Computed values

Ca5TeS4 in #166 | r²SCAN+rVV10 | cell volume (hexagonal axes) 734.7 Å³ | number of formula units Z 3
GaAl4P5 in R3m | r²SCAN+D3(BJ) | cell volume (hexagonal axes) 607.4 Å³ | number of formula units Z 3
GaAlP2 in I-42d | r²SCAN | cell volume 326.6 Å³ | number of atoms in the cell 16
Ga2NiLi in #225 | SevenNet-0 (machine-learned potential) | cell volume 207.4 Å³ | number of formula units Z 4